| Compound | Symmetry | Method | Remark | C44 [GPa] | νH | Polycrystalline longitudinal elastic wave velocity vl [km/s] | Transverse elastic wave velocity in the polycrystal [km/s] | Debye temperature (elastic) [K] |
|---|---|---|---|---|---|---|---|---|
| Tl2LiMnH6 | #164 | PET-OMat-S (machine-learned potential) | doubtful: it relaxed to a cell whose proportions differ from the given one's by over 8% | 4.12 | 0.300 | 2.132 | 1.139 | 158.5 |